First-principles data

Compound, Symmetry, Theory, Result
Pd2CuSn4, R-3m, N12, "cell volume V (hexagonal axes, Z = 3) 431.2 Å³"
Fe4Pt, R-3m, MACE-MPA-0 (machine-learned potential), "volume of the conventional unit cell (hexagonal axes, 15 atoms) 193.3 Å³"
cubic spinel cadmium indate, -, vdW-DF-C09, volume of the unit cell (Z = 8) 791.6 Å³; volume per atom 14.13 Å³
inverse Heusler Fe2CoSi, F-43m, "PET-OMATPES (a learned potential that was trained on r²SCAN), at its own relaxed structure and not DFT's", volume of the conventional unit cell 171.7 Å³; number of formula units Z 4
SrCuGa4, Cmcm, r2SCAN, unit cell volume 456.7 Å³; number of atoms in the cell 24
CsMgAs, P63/mmc, HSEsol, unit cell volume (Z = 2) 201.5 Å³
MoPt2, Cmmm, PBEsol, cell volume 90.57 Å³; number of atoms in the cell 6
TiNbCu, P4/nmm, r2SCAN, cell volume V (6 atoms) 92.64 Å³